First-principles data

LiMgPtP [F-43m]
functional: HSE06
lowest optical phonon at the zone centre (negative if imaginary): -126.7 cm⁻¹

Sc4SnC2Sb [P-6m2]
functional: PET-OMAD-S (machine-learned potential)
lowest optical phonon at the zone centre (negative if imaginary): 54.41 cm⁻¹

Ca$_{3}$PF$_{3}$ [P2$_{1}$/m, #11]
functional: r²SCAN+D3(BJ)-ATM
lowest optical phonon at the zone centre (negative if imaginary): -99.20 cm⁻¹

Mg4P6As12S [I-43m]
functional: MACE-MPA-0 (machine-learned potential)
lowest optical phonon at the zone centre (negative if imaginary): -25.82 cm⁻¹

YAgSe2 [P2/m]
functional: PET-OMat-S+D3(BJ) (machine-learned potential)
lowest optical phonon at the zone centre (negative if imaginary): 48.09 cm⁻¹
mean lattice thermal conductivity at 300 K: 0.789 W/(m K)
mean lattice thermal conductivity at 300 K with a single isotope of each element: 0.791 W/(m K)

CrSi$_{2}$ [Fddd, #70], +3% biaxial strain in the (001) plane
functional: PET-OMat-S (machine-learned potential)
lowest optical phonon at the zone centre (negative if imaginary): 171.5 cm⁻¹

Fe2AlSi2 [P-3m1]
functional: HSE06
lowest optical phonon at the zone centre (negative if imaginary): 138.5 cm⁻¹

MgSiAs$_{2}$ [Pna2$_{1}$, #33]
functional: r²SCAN+D3(BJ)
lowest optical phonon at the zone centre (negative if imaginary): 64.61 cm⁻¹
mean electronic relative permittivity: 8.555
long-wavelength refractive index (mean over directions): 2.925

ZrTiTa4Mo6 [C2/m], at 7.5 GPa
functional: HSE06
lowest optical phonon at the zone centre (negative if imaginary): 108.2 cm⁻¹

Ca$_{2}$NbO$_{4}$ [I4/mmm, #139]
functional: PBEsol
lowest optical phonon at the zone centre (negative if imaginary): -63.99 cm⁻¹

MgSc$_{2}$ZrN$_{4}$ [I$\bar{4}$2m, #121]
functional: HSE06
lowest optical phonon at the zone centre (negative if imaginary): 229.5 cm⁻¹

CdZnSi$_{2}$SbP$_{3}$ [P1, #1]
functional: PBEsol
lowest optical phonon at the zone centre (negative if imaginary): 64.53 cm⁻¹

RhPt$_{4}$Al$_{5}$ [P4/m, #83]
functional: PBEsol
lowest optical phonon at the zone centre (negative if imaginary): 33.74 cm⁻¹

AgTl$_{3}$As$_{2}$Se$_{2}$ [P$\bar{4}$m2, #115]
functional: r2SCAN
lowest optical phonon at the zone centre (negative if imaginary): 23.14 cm⁻¹

InGaSe$_{2}$I$_{2}$ [Cm, #8], -0.75% biaxial strain in the (010) plane
functional: r²SCAN+D3(BJ)
lowest optical phonon at the zone centre (negative if imaginary): 29.36 cm⁻¹

MnP-type PtGe
functional: PET-OMat-S (machine-learned potential)
lowest optical phonon at the zone centre (negative if imaginary): 26.79 cm⁻¹